DFT results

trigonal Ca2Mg(CO3)3 (#159) by r2SCAN → cell volume V (Z = 2) 337.2 Å³
rhombohedral LiSbTe2 (#166) by PET-OMat-S (machine-learned potential) → cell volume V (hexagonal axes, Z = 3) 345.3 Å³, volume per atom 28.77 Å³